DFT results

Formula  Space group  Method  Result
NiTiSi4  F222  PBEsol  average volume per atom 13.0 A^3/atom
AlSc3O  Cmcm  r2SCAN  Bader volume averaged over Sc sites 13.5 Å³; Bader volume averaged over Al sites 32.6 Å³; Bader volume averaged over O sites 12.6 Å³